Simulation summary

Task: estimate the r2SCAN meta-GGA result for CaLa<sub>2</sub>ZrO<sub>6</sub> in R3.
Answer: r2SCAN gap without SOC 4.96 eV

Task: estimate the HSE06 hybrid DFT result for the (11-20) SrNiF<sub>6</sub> surface in R-3m (top layer 2 F, then SrNiF<sub>2</sub>, from the bulk band edges).
Answer: VBM depth below vacuum 10.9 eV

Task: estimate the optPBE-vdW result for Ir5Au in P4/mmm.
Answer: volume per atom 15 Å³/atom

Task: estimate the MACE-MPA-0+D3(BJ) (machine-learned potential) result for ZrS<sub>2</sub> in P6<sub>3</sub>mc.
Answer: softest optical mode frequency at q = 0 (negative if unstable) 17.42 1/cm

Task: estimate the r2SCAN+rVV10 result for CdZnSiTe<sub>4</sub> in I-4.
Answer: formation enthalpy -0.3 eV atom⁻¹

Task: estimate the r2SCAN+rVV10 result for Sb-121 Moessbauer spectrometry of CaSb<sub>2</sub>O<sub>4</sub> in C2/m.
Answer: average Mössbauer isomer shift (IS) referenced to InSb -2.23 mm/s

Q: What does r2SCAN+rVV10 give for a two-dimensional structure of MnCoNiSe<sub>3</sub> in P2<sub>1</sub>/m (number of layers: 2) (remark: doubtful)?
A: The density of electronic states g(E) within roughly 0.2 eV on either side of the Fermi level is 0.444 states/eV per atom, the spin polarisation of the electronic states near the Fermi level is 50.92 % and the largest local spin magnetic moment μ<sub>spin</sub> is 3.801 μ_B.

Task: estimate the r2SCAN meta-GGA result for ScMnB<sub>4</sub> in Pbam.
Answer: Sc 3d electron count per atom (filled states) 1.8, centroid of the occupied Sc 3d PDOS (E<sub>F</sub> = 0) -3.58 eV, Mn 3d electron count per atom (filled states) 5.7, centroid of the occupied Mn 3d PDOS (E<sub>F</sub> = 0) -2.87 eV, B 2p electron count per atom (filled states) 2.6 and centroid of the occupied B 2p PDOS (E<sub>F</sub> = 0) -5.03 eV

Task: estimate the rVV10 result for CdI2-type VTe<sub>2</sub> ((0001) plane strained biaxially by -1.5%).
Answer: magnetic moment per atom 0.4 μ_B/atom

Task: estimate the r2SCAN + spin-orbit coupling result for negative charge carriers (e⁻) in SrCd<sub>2</sub>As<sub>2</sub> in P-3m1 (remark: The undoped crystal's own electrons and holes change the coefficient by 10 μV/K or more up to 10¹⁸ per cm³ at 900 K, and the second set's often at heavier doping and lower temperature too. Those values hang on the gap, and on giving electrons and holes the same relaxation time. r2SCAN usually makes a gap too narrow. HSE06 gives these bands a gap of 0.84 eV).
Answer: thermoelectric power (TEP) at 600 K with doping of 1e+18 per cubic centimetre -374 uV/K, thermoelectric power (TEP) at 600 K with doping of 1e+19 per cubic centimetre -214 uV/K and thermoelectric power (TEP) at 600 K with doping of 1e+20 per cubic centimetre -89 uV/K

Q: What does DFT (PBEsol) give for Hg4S3Se in P3m1?
A: The softest optical mode frequency at q = 0 (negative if unstable) is 19.89 1/cm, the lattice thermal conductivity at 300 K, averaged over x, y and z is 0.896 W/mK and the average lattice thermal conductivity of the isotopically pure crystal at 300 K is 0.898 W/mK.

Q: What does DFT (PBEsol) give for Rb<sub>2</sub>SBr<sub>4</sub>I<sub>2</sub> in C2/m (remark: doubtful)?
A: The conduction-band effective mass is 0.24 m0.

Q: What does r2SCAN+rVV10 give for WMoSe<sub>2</sub>S<sub>2</sub> in P3m1 (calculated at 300 K)?
A: The median group velocity of heat-carrying phonons along the direction of lowest thermal conductivity is 1.4 km/s and the median relaxation time of heat-carrying phonons along the lowest-κ direction is 120 ps.

Task: estimate the r2SCAN meta-GGA result for LaIr<sub>3</sub> in R-3m.
Answer: shear elastic modulus 46 GPa and Young's modulus E 127 GPa

Q: What does HSE06 hybrid DFT give for Na<sub>2</sub>Ga<sub>2</sub>TeSe<sub>3</sub> in C2?
A: The calculated band gap is 2.7 eV.

Task: estimate the r2SCAN meta-GGA result for Cs<sub>2</sub>MoBr<sub>5</sub>I in I4mm ((001) plane strained biaxially by -1.5%).
Answer: density of electronic states g(E) within roughly 0.2 eV on either side of the Fermi level 0.648 states/eV per atom, spin polarisation of the electronic states near the Fermi level 100 % and largest local spin magnetic moment μ<sub>spin</sub> 1.798 μ_B

Task: estimate the r2SCAN meta-GGA result for CaLa<sub>12</sub>Co<sub>6</sub> in Im-3.
Answer: log-log slope of magnetic moment versus volume 4.26 and bulk modulus under hydrostatic loading 29.9 GPa

Task: estimate the r2SCAN + spin-orbit coupling result for negative charge carriers (e⁻) in SrGe<sub>3</sub>S<sub>4</sub> in Pm (remark: The undoped crystal's own electrons and holes change the coefficient by 10 μV/K or more up to 10¹⁸ per cm³ at 900 K, and the second set's often at heavier doping and lower temperature too. Those values hang on the gap, and on giving electrons and holes the same relaxation time. r2SCAN usually makes a gap too narrow. HSE06 gives these bands a gap of 1.19 eV).
Answer: thermoelectric power (TEP) at 300 K with doping of 1e+18 per cubic centimetre -421 uV/K, thermoelectric power (TEP) at 300 K with doping of 1e+19 per cubic centimetre -228 uV/K and thermoelectric power (TEP) at 300 K with doping of 1e+20 per cubic centimetre -60 uV/K

Task: estimate the r2SCAN meta-GGA result for ScPdSb in P6<sub>3</sub>mc.
Answer: absorption cross section per unit volume of a small sphere in water from 400 to 700 nm 10 μm²/μm³ and absorption cross section per unit volume of a small sphere in water from 700 to 1350 nm 3.5 μm²/μm³

Task: estimate the r2SCAN+rVV10 result for Ir(111) on ZnWO4(010) (wolframite structure) (remark: this method failed a lab check: a work of adhesion's change between two substrates).
Answer: interfacial work of separation 1.04 J m⁻², effective work of adhesion min(W<sub>sep</sub>, 2γ_metal) 1.04 J m⁻² and angle of contact 130 deg

Task: estimate the r2SCAN+rVV10 result for C12H23PSe in P-1.
Answer: hull distance 48 meV/atom, cohesive energy (E<sub>coh</sub>) 4.28 eV atom⁻¹ and ρ 1.53 g/cm^3

Task: estimate the PET-OMat-S (machine-learned potential) result for SiNi<sub>3</sub>Ge<sub>2</sub> in P3m1.
Answer: formation enthalpy -0.2 eV atom⁻¹

Task: estimate the r2SCAN+rVV10 result for Y<sub>4</sub>SbTeSe<sub>2</sub> in P2/m.
Answer: second-order elastic constant C<sub>11</sub> 124 GPa, second-order elastic constant C<sub>12</sub> 39.1 GPa, second-order elastic constant C<sub>13</sub> 57.5 GPa, second-order elastic constant C<sub>22</sub> 127 GPa, second-order elastic constant C<sub>23</sub> 58.6 GPa and second-order elastic constant C<sub>33</sub> 114 GPa

Q: What does r2SCAN meta-GGA give for Ga<sub>2</sub>Al<sub>5</sub> in C2/c?
A: The DOS at the Fermi level is 0.38 per eV per atom.